Simulation summary

* Yb2NiAg2Zn4 (space group Cm): r2SCAN meta-GGA unit-cell volume 308.9 Å³, number of formula units Z 2
* NbNi5Cu2 (space group I4/mmm): OFR2 cell volume (Z = 2) 183.8 Å³
* MoO3 (space group P63/m): r2SCAN+rVV10 unit cell volume (24 atoms) 359.3 Å³
* Y2NiIr6 (space group R-3m): r2SCAN meta-GGA unit cell volume (hexagonal axes, Z = 6) 914.8 Å³
* Ti2VN3 (space group P21/m): PET-OMAD-S (machine-learned potential) cell volume (12 atoms) 108.1 Å³, volume per atom 9.008 Å³
* Ni5SnAs2 (space group Immm): DFT (PBEsol) conventional cell volume (Z = 2) 211.6 Å³
* InGaSe2 (space group P-6m2): PBEsol+D3(BJ)-ATM unit cell volume (8 atoms) 203.0 Å³
* CaCO3 (space group R3m): MACE-MPA-0 (machine-learned potential) volume of the conventional unit cell (hexagonal axes, 15 atoms) 181.4 Å³
* KNaAl2Po3Te (space group C2): revPBE0 unit-cell volume 543.0 Å³, number of formula units Z 2, volume per atom 33.94 Å³
* BaCo2B2 (space group I4/mmm): r2SCAN meta-GGA unit cell volume (Z = 2) 149.2 Å³
* Rb3Tb2DyTe6 (space group C2/m): r2SCAN+rVV10 cell volume V 882.2 Å³, number of formula units Z 2, volume per atom 36.76 Å³
* AlSBr (space group P3m1): r2SCAN+D3(BJ) volume of the unit cell (3 atoms) 73.97 Å³
* Pb5S2I6 (space group C2/m): r2SCAN-L unit-cell volume 976.6 Å³, number of atoms in the cell 26
* BaAs2O6 (space group R3): r2SCAN meta-GGA volume of the unit cell (hexagonal axes) 1085 Å³, number of formula units Z 9
* CsKS (space group F-43m): MACE-MPA-0+D3(BJ) (machine-learned potential) volume of the conventional unit cell (12 atoms) 469.8 Å³, volume per atom 39.15 Å³
* CsRbHOCl (space group P1): HISS conventional cell volume (Z = 1) 139.8 Å³
* PrAs (space group Fm-3m): r2SCANh unit cell volume (Z = 4) 226.2 Å³
* ZrVAl2 (space group I4/mmm): DFT (PBEsol) conventional cell volume (Z = 2) 130.8 Å³, volume per atom 16.35 Å³
* Mn3NiN (space group P-4m2): SevenNet-l3i5 (machine-learned potential) (remark: doubtful) cell volume V (Z = 1) 56.48 Å³
* Nb2Te (space group C2/m): r2SCAN meta-GGA unit cell volume (Z = 8) 502.6 Å³, volume per atom 20.94 Å³
* TiPtNiAl3 (space group Amm2): EAM (force field) (remark: doubtful: it relaxed to a cell whose proportions differ from the given one's by over 8%) volume of the unit cell 182.4 Å³, number of atoms in the cell 12
* PdPtSn8 (space group C222): DFT (PBEsol) unit-cell volume (20 atoms) 470.8 Å³
* Al3Ga4N4P3 (space group Imm2): r2SCAN+rVV10 unit cell volume 406.8 Å³, number of atoms in the cell 28, volume per atom 14.53 Å³
* Ti6Ga2O (space group Fm-3m): DFT (PBEsol) unit cell volume (36 atoms) 517.7 Å³